Computed values

Formula  Space group  Method  Result
CeCs2Br6  P-3m1  DFT-PBEsol  unit cell volume (9 atoms) 328.2 Å³
ZnO  I4cm  DFT-PBEsol  unit cell volume 211.3 Å³; number of atoms in the cell 16; volume per atom 13.20 Å³
Pd14RhMn  Amm2  DFT-r2SCAN  unit cell volume (Z = 2) 477.4 Å³
GaNaO2  Pna21  DFT-HSE06  unit cell volume 211.7 Å³; number of formula units Z 4; volume per atom 13.23 Å³
Cd5Te4S  R3m  DFT-r2SCAN  unit cell volume (hexagonal axes) 994.5 Å³; number of atoms in the cell 30
Ba5Nb4O15  P-3m1  optB86b-vdW  unit cell volume 343.2 Å³; number of formula units Z 1; volume per atom 14.30 Å³
InB3P4  P-4m2  PET-OMat-S (machine-learned potential)  unit cell volume (8 atoms) 116.8 Å³
ZnAg2SiS2Se2  Fmm2  DFT-r2SCAN  unit cell volume (32 atoms) 717.0 Å³
Pt5Pd4  I4/mmm  DFT-r2SCAN  unit cell volume 271.5 Å³; number of formula units Z 2
Sn2SbAs5  Fmm2  DFT-HSE06  unit cell volume 767.0 Å³; number of formula units Z 4
Au2SbF8  C2/m  r²SCAN+rVV10  unit cell volume 312.2 Å³; number of atoms in the cell 22
Sn2CuAu  P-3m1  PET-MAD-S 1.6 (machine-learned potential)  unit cell volume 82.87 Å³; number of atoms in the cell 4; volume per atom 20.72 Å³
ordered Mg0.25Zn0.75Po  P-43m  DFT-PBEsol  unit cell volume 258.8 Å³; number of atoms in the cell 8
monoclinic WO3  P21/c  DFT-PBE  unit cell volume 458.6 Å³; number of formula units Z 8
TaGaSr2O6  I4/m  DFT-r2SCAN  unit cell volume (Z = 2) 245.6 Å³
SnPbBa2O6  P4/mmm  SevenNet-l3i5 (machine-learned potential)  unit cell volume 156.4 Å³; number of formula units Z 1
Sb4Se3  R-3m  HSE06+D3(BJ)  unit cell volume (hexagonal axes, Z = 3) 552.1 Å³; volume per atom 26.29 Å³
Be8BaAs2P4  Immm  r²SCAN+rVV10  unit cell volume (Z = 2) 455.7 Å³; volume per atom 15.19 Å³
K6Ti2O7  P21/c  DFT-r2SCAN  unit cell volume 572.4 Å³; number of formula units Z 2; volume per atom 19.08 Å³
Ag2BaGeSi  I4mm  DFT (LDA)  unit cell volume 208.4 Å³; number of formula units Z 2
PtHf3S7Te  R3m  DFT-r2SCAN  unit cell volume (hexagonal axes, Z = 3) 842.0 Å³
LaInF4  C2/c  HSE03+SOC  unit cell volume 550.2 Å³; number of formula units Z 4
RbKCl4F2  P4/mmm  DFT-PBEsol  unit cell volume 203.0 Å³; number of formula units Z 1; volume per atom 25.38 Å³
ZrP2Se6  R3  r²SCAN+rVV10  unit cell volume (hexagonal axes, Z = 3) 733.0 Å³
MgSiN2  P3m1  DFT-PBE  unit cell volume (Z = 1) 44.33 Å³
ordered Cd0.5Zn0.5S0.5Se0.5  P3m1  DFT-PBE  unit cell volume (4 atoms) 99.12 Å³
Pd5Ag2CdSn2  R-3m  DFT-r2SCAN  unit cell volume (hexagonal axes, 30 atoms) 505.5 Å³
PtGeSe  P21/c  DFT-r2SCAN  unit cell volume 230.6 Å³; number of formula units Z 4
MoSi2-type Ti2Pd  I4/mmm  vdW-DF-cx  unit cell volume 94.10 Å³; number of formula units Z 2; volume per atom 15.68 Å³
AuPtTi2  P4/mmm  optB86b-vdW  unit cell volume (4 atoms) 63.09 Å³
GeSn3  P-4m2  DFT-PBE  unit cell volume 133.4 Å³; number of formula units Z 1
TlGaBi2O6  P-6m2  DFT-PBEsol  unit cell volume 148.3 Å³; number of atoms in the cell 10; volume per atom 14.83 Å³